| Compound | Space group | Functional | Remark | Result |
|---|---|---|---|---|
| Ti4BeN2 | Cmcm | r2SCAN | - | unit cell volume (Z = 4) 324.2 Å³; volume per atom 11.58 Å³ |
| W3Ag | Cmmm | PBEsol | - | unit cell volume (Z = 2) 127.1 Å³ |
| CsNa2TaS4 | I-42m | PET-MAD-S 1.6+D3(BJ) (machine-learned potential) | - | unit cell volume 460.4 Å³; number of formula units Z 2 |
| IrAl3 | Cmcm | r²SCAN+SOC | - | unit cell volume (Z = 4) 238.5 Å³ |
| Pb2NbIrO6 | Fm-3m | CHGNet 0.3.0 (machine-learned potential) | - | unit cell volume (40 atoms) 532.6 Å³ |
| Heusler Pd2MnSn | - | PET-OMat (a learned potential that was trained on PBE), at its own relaxed structure and not DFT's | - | unit cell volume (Z = 4) 265.0 Å³ |
| LaPtO4 | P-1 | r2SCAN | - | unit cell volume (Z = 1) 86.45 Å³; volume per atom 14.41 Å³ |
| KAgZnBr4 | P21/m | r²SCAN+rVV10 | - | unit cell volume (14 atoms) 403.5 Å³ |
| Ga7N3As3P | R3m | LDA | - | unit cell volume (hexagonal axes, 42 atoms) 708.9 Å³ |
| NaAgCl2 | P3m1 | PBE | - | unit cell volume (Z = 1) 115.1 Å³ |
| MgFeGe | P4/nmm | r2SCAN | - | unit cell volume (Z = 2) 96.12 Å³ |
| LaNiBi | P4/nmm | r²SCAN+rVV10 | - | unit cell volume 148.9 Å³; number of formula units Z 2; volume per atom 24.81 Å³ |
| C18H18O4S2 | C2 | r²SCAN+rVV10 | - | unit cell volume (84 atoms) 803.9 Å³ |
| LaHfPd2 | P4/mmm | r2SCAN | doubtful | unit cell volume (Z = 1) 84.75 Å³ |
| L12 Pt3Ag | Pm-3m | PBEsol | - | unit cell volume (4 atoms) 61.17 Å³ |
| PtNi3Al4 | R3 | PBE | - | unit cell volume (hexagonal axes, 24 atoms) 313.7 Å³ |
| Ti3CrCo2 | P-3m1 | r²SCAN+rVV10 | - | unit cell volume 79.62 Å³; number of formula units Z 1 |
| In3Al3N2As4 | P3m1 | MACE-MPA-0 (machine-learned potential) | - | unit cell volume 260.8 Å³; number of atoms in the cell 12; volume per atom 21.73 Å³ |
| TaRuNiCu | Pmmm | LDA | - | unit cell volume 51.03 Å³; number of formula units Z 1; volume per atom 12.76 Å³ |
| β-oxygen | R-3m | rVV10 | - | unit cell volume (hexagonal axes, 6 atoms) 101.3 Å³ |
| Pd2Ag2Al | Fmmm | PBEsol | - | unit cell volume (20 atoms) 302.5 Å³ |
| YIrCoSi2 | I-4m2 | HSE06 | - | unit cell volume 153.9 Å³; number of formula units Z 2; volume per atom 15.39 Å³ |
| MgCd4Se5 | I-4 | PBEsol | - | unit cell volume 555.8 Å³; number of atoms in the cell 20; volume per atom 27.79 Å³ |
| Cu4Cd2Si2TeSe7 | Cm | PBEsol | - | unit cell volume 731.8 Å³; number of formula units Z 2 |
| CaAuBi | P63/mmc | rMS-RPBEl | - | unit cell volume 167.7 Å³; number of atoms in the cell 6 |
| Bi2O2(SO3) | P1 | r²SCAN+rVV10 | - | unit cell volume (Z = 1) 112.5 Å³; volume per atom 14.06 Å³ |
| Mg2Zn3SeTe4 | R3m | r2SCAN | - | unit cell volume (hexagonal axes) 872.9 Å³; number of formula units Z 3 |
| C15 YIr2 | - | PET-OMat (a learned potential that was trained on PBE), at its own relaxed structure and not DFT's | - | unit cell volume (Z = 8) 435.4 Å³; volume per atom 18.14 Å³ |
| ZrSnS4 | P2/m | rVV10 | - | unit cell volume (6 atoms) 141.0 Å³; volume per atom 23.50 Å³ |
| Rh2AgGa2 | P4/mbm | r2SCAN | - | unit cell volume 147.7 Å³; number of formula units Z 2; volume per atom 14.77 Å³ |
| CuTaO4 | Imma | r²SCAN+U+rVV10 | - | unit cell volume 247.9 Å³; number of formula units Z 4 |
| Ba3TaTi2O9 | P-3m1 | SevenNet-0 (machine-learned potential) | - | unit cell volume (Z = 1) 203.6 Å³ |